DFT results

DyNiSi2 [#63] by r2SCAN -> average interband ε₂ between 800 and 2500 nm 20
BNRuY [#129] by r2SCAN -> average interband ε₂ between 800 and 2500 nm 24
Al2LaScZn2 [#164] by r2SCAN -> average interband ε₂ between 800 and 2500 nm 22
Al4Co2HfSc [#38] by r2SCAN -> average interband ε₂ between 800 and 2500 nm 31
Ca5Cu2Ga [I4/mcm] by r2SCAN -> average interband ε₂ between 800 and 2500 nm 36
Cu3Rh3Se8 [#166] by r2SCAN -> average interband ε₂ between 800 and 2500 nm 17
AlAu2Pd [#123] by r2SCAN -> average interband ε₂ between 800 and 2500 nm 18
Ni2PtCu [I4/mmm] by r2SCAN -> average interband ε₂ between 800 and 2500 nm 53
CoRhTe4 [P2/m] by r2SCAN+rVV10 -> average interband ε₂ between 800 and 2500 nm 24
ZrMo [P4/nmm] by r2SCAN -> average interband ε₂ between 800 and 2500 nm 49
AsPtSb [#14] by r2SCAN -> average interband ε₂ between 800 and 2500 nm 11
GeLaMg [#129] by r2SCAN -> average interband ε₂ between 800 and 2500 nm 14